First-principles data

crystal & space group & system & expt. & theory & remark & result \\
\hline
Ba2GaSnN & P21/m & - & - & r2SCAN+rVV10 & - & plasma frequency 0.75 eV; root mean square (RMS) electron velocity on the Fermi surface 2.92 ×10⁵ m/s; resistivity–mean free path product (ρλ) 285 ×10⁻¹⁶ Ω m²; minimum unscreened plasma frequency 0.35 eV; largest intraband plasma frequency 1.13 eV; electrical resistivity times electron mean free path (ρ·λ) for transport along the best axis 143 ×10⁻¹⁶ Ω m² \\
TiTl$_{2}$I$_{2}$Cl$_{4}$ & I4/mmm & - & - & r2SCAN+rVV10 & - & shortest Ti–Cl distance 2.32 Å; shortest Ti–I distance 2.79 Å; shortest Tl–I distance 3.53 Å \\
IrTi$_{2}$ & I4/mcm & - & - & AM05 & - & lowest optical phonon frequency at Γ (imaginary shown as negative) 68.47 cm^-1 \\
2H-MoSe2 & P63/mmc & at 600 K & - & r2SCAN+rVV10 & - & 50% thermal conductivity accumulation frequency 61 cm^-1; 90% thermal conductivity accumulation frequency 125 cm^-1 \\
AuBa$_{3}$ & P4/mmm & - & - & r2SCAN & - & interband part of Im ε(ω) at a photon energy of 0.5 eV 40; interband part of Im ε(ω) at a photon energy of 0.75 eV 27; interband part of Im ε(ω) at a photon energy of 1 eV 21; interband part of Im ε(ω) at a photon energy of 1.25 eV 19; interband part of Im ε(ω) at a photon energy of 1.5 eV 11; interband part of Im ε(ω) at a photon energy of 2 eV 11 \\
CrCu$_{2}$S$_{4}$ & - & Cu-site Au (Au$_{Cu}$) in a sheet, 1/8 substitution & - & r2SCAN-L & - & calculated largest E$_{g}$ near the Fermi energy 0.247 eV; calculated energy of the lowest unoccupied state relative to the highest occupied state 0.247 eV \\
InSc$_{6}$P$_{2}$Se$_{3}$ & C2/m & - & - & r2SCAN & - & average imaginary part of the interband relative permittivity (800–2500 nm) 19 \\
Sn$_{3}$SeS$_{5}$ & R3 & -0.75% strain applied along the [11$\bar{2}$0] axis & - & r2SCAN+D3(BJ) & - & average volume per atom 24 Å3/atom \\
GaCr2Se4 & Fd-3m & - & - & r2SCAN & - & unscreened plasma energy of the conduction electrons 2.32 eV; lowest plasmon energy 18.78 eV; solar absorptance of an opaque sample 69 %; fraction of daylight transmitted by a 10-nm-thick film 51 %; average imaginary part of the interband relative permittivity (800–2500 nm) 8.1 \\
GaAc$_{2}$KSe$_{5}$ & I4/mcm & - & - & HSE06 & - & calculated band gap 1.7 eV \\
non-crystalline Si$_{47}$C$_{24}$N$_{9}$H$_{20}$ (at.%, mass density 2.369 g cm⁻³) & - & - & - & r2SCAN & a learned potential made the glass & static k value 11.249 \\
P63/mmc Hf(0001) on P63/mmc Li3P(10-10), fit 2 & - & - & - & r2SCAN+rVV10 & this method failed a lab check: work of separation & work of separation 1.50 J/m^2 \\
Ru4CoIr7 & C2 & - & - & LDA & - & density of states within about 0.4 eV of the Fermi energy 0.998 states/eV per atom \\
Zn$_{5}$TeSe$_{4}$ & I$\bar{4}$m2 & Te antisite on the Se site (Te$_{Se}$), Wyckoff 4f, x = 0, y = 0.5, z = 0.65, most favourable chemical potentials for this defect & - & r2SCAN with HSE06 band edges & - & energy of formation for net charge 0 with the electron chemical potential at the VBM 0.10 eV \\
AlCd$_{2}$LiS$_{4}$ & P2$_{1}$ & - & - & G0W0 with spin-orbit coupling & - & calculated band gap 3.5 eV \\
AlNiRuTa & F$\bar{4}$3m & - & - & r2SCAN+rVV10 & - & formation energy -0.5 eV/atom \\
Cr$_{2}$CdSe$_{4}$ spinel & - & - & density 5.675 g/cm³ (spinel, 298 K) & r2SCAN & - & E_above_hull 0.0 meV/atom; E$_{coh}$ per atom 3.43 eV/atom; calculated density 5.60 g/cm³ \\
Nb$_{2}$CoSrN$_{4}$ & Cmcm & - & - & r2SCAN & - & average Bader volume of Sr 14.5 Å^3; average Bader volume of Co 9.1 Å^3; average Bader volume of Nb 10.8 Å^3; average Bader volume of N 12.2 Å^3 \\
Ga2TeS & C2/m & sheet, 2 layers & - & PBEsol+D3(BJ) & - & harmonic mean of the directional hole effective masses 2.306 mₑ \\
KFr$_{3}$F$_{4}$ & Cmmm & - & - & r2SCAN & - & formation energy -2.8 eV/atom \\
Ta$_{2}$SiC & P6$_{3}$/mmc & - & - & r2SCAN & - & tantalum 5d occupation number per atom 4.0; occupied Ta 5d band center relative to the Fermi level -3.82 eV; silicon 3p occupation number per atom 2.8; occupied Si 3p band center relative to the Fermi level -3.66 eV; carbon 2p occupation number per atom 3.3; occupied C 2p band center relative to the Fermi level -5.18 eV \\
MoCs$_{3}$F$_{8}$ & I$\bar{4}$2m & - & - & r2SCAN+U & - & formation energy -2.9 eV/atom \\
GaB$_{2}$P$_{3}$ & P3m1 & - & - & MACE-MPA-0 (machine-learned potential) & without LO-TO splitting & top zone-centre optical mode 562 cm^-1 \\
Cu2Te & Fm-3m & - & Cu2Te (hexagonal, P6/mmm): formation enthalpy -41.8 kJ/mol (298 K) & r2SCAN & - & formation energy 0.1 eV/atom \\
Y6NS5 & C2/m & - & - & r2SCAN & - & shortest Y–N distance 2.49 Å; shortest Y–S distance 2.71 Å \\
ZnHg$_{2}$S$_{3}$(100) slab & Cmc2$_{1}$ & 12.1 Å thick film & - & PBEsol+SOC & doubtful: it includes the strain energy of another functional's geometry & specific surface energy 0.2 J/m^2 \\
Sr2Zn(BO3)2 & C2/m & - & - & r2SCAN & - & E_above_hull 10 meV/atom; E$_{coh}$ per atom 5.90 eV/atom; calculated density 4.73 g/cm³ \\
Y$_{3}$Sr$_{2}$Te$_{6}$ & C2/m & - & - & r2SCAN+rVV10 & - & interband part of Im ε(ω) at a photon energy of 3 eV 8.1; interband part of Im ε(ω) at a photon energy of 5 eV 9.2 \\
NpMnBa$_{2}$S$_{5}$ & Cmc2$_{1}$ & - & - & r2SCAN+rVV10 shifted to the HSE06 gap & - & calculated onset energy in excess of the band gap E$_{g}$ 0.12 eV; photon energy at which the direct absorption coefficient reaches 10 μm⁻¹ 3.39 eV; α$_{direct}$ at λ = 589 nm 0.00 per μm; theoretical maximum power conversion efficiency of a 0.5 μm thick solar cell from direct absorption 15.3 % \\
CaIrO3-type MgGeO$_{3}$ & - & - & - & r2SCAN & - & phonon cut-off frequency ν$_{max}$ 783 cm^-1; ω$_{LO}$,max at Γ 783 cm^-1; average phonon wavenumber 406 cm^-1; T$_{D}$ derived from the average phonon frequency 780 K; largest gap in the phonon spectrum 0 cm^-1; zero-point energy 75.6 meV/atom \\
Cd$_{2}$Na$_{3}$SbS$_{6}$ & C2/m & - & - & r2SCAN shifted to the HSE06 gap & - & n(0) 2.39; ε$_{∞}$ 5.73; refractive index at 589 nm 2.64; long-wavelength birefringence 0.112; double refraction for 589 nm light 0.170; photon energy at which the direct absorption coefficient reaches 1 μm⁻¹ 1.95 eV \\
TiVCo & Cmcm & - & - & r2SCAN & - & average volume per atom 13 Å3/atom \\